Ca2CoF6 (space group P21/c, #14) by r2SCAN+U -> other spins edge below the valence band top 0.75 eV, other spins edge above the conduction band bottom 1.19 eV
AgCuIn2Te4 (space group I-42m, #121), temp. 300 K by r2SCAN+rVV10 -> frequency below which heat is carried (50%) 23 cm-1, frequency below which heat is carried (90%) 62 cm-1
Rb4NpPu3O12 (space group Immm) by r2SCAN -> nearest neighbours (Pu–O) 1.96 Å, nearest neighbours (Np–O) 2.01 Å, nearest neighbours (Rb–O) 3.06 Å
YSc2MgO (space group P4/mmm, #123) by r2SCAN -> reflectance (450 nm) 48 %, reflectance (550 nm) 54 %, reflectance (633 nm) 50 %, reflectance (650 nm) 50 %
Cs3InO3 (space group P21/c) by r2SCAN+rVV10 -> elastic constant (C11) 52.6 GPa, elastic constant (C12) 29.9 GPa, elastic constant (C13) 35.5 GPa, elastic constant (C22) 44.2 GPa, elastic constant (C23) 21.4 GPa, elastic constant (C33) 58.5 GPa
La3Al2MoO9 (space group P-3m1) by r2SCAN+U -> distance to the next valence band of its spin 0.18 eV
Dy4Rh7Ge6 (space group Im-3m) by r2SCAN -> electrons per atom (filled shells, Ge 4p) 2.8, band centre from the Fermi level (filled shells, Ge 4p) -3.24 eV
ZrTi3Se6 (space group R-3) by r2SCAN -> resistivity times mean free path along worst axis 71.0 ×10⁻¹⁶ Ω m²